With r²SCAN+rVV10, we obtain for Zr₂Te₅ (P6₃/mmc, No. 194) a unit cell volume of 458.5 Å³ and a number of formula units Z of 2.
Calculations on ScAu4Sn (F-43m) with SevenNet-0 (machine-learned potential) yield a unit cell volume (24 atoms) of 490.4 Å³.
Calculations on In₂SbP (P-4m2, No. 115) with LDA yield a cell volume of 116.1 Å³ and a number of formula units Z of 1.
With PBEsol, we obtain for BaCoTaO5 (C2/c) a unit cell volume (32 atoms) of 457.6 Å³.
Calculations on potassium azide (P4/mmm, No. 123) with r2SCAN yield a cell volume of 68.53 Å³ and a number of atoms in the cell of 4.
Calculations on delta-titanium dihydride (Fm-3m, No. 225) with PBEsol yield a unit cell volume of 83.80 Å³ and a number of formula units Z of 4.
Calculations on beryllium telluride (F-43m, No. 216) with PBEsol yield a unit cell volume of 176.8 Å³, a number of atoms in the cell of 8 and a volume per atom of 22.10 Å³.
Calculations on W3SnSSe7 (P3m1) with PBE+D3(BJ) yield a conventional cell volume of 247.1 Å³ and a number of formula units Z of 1.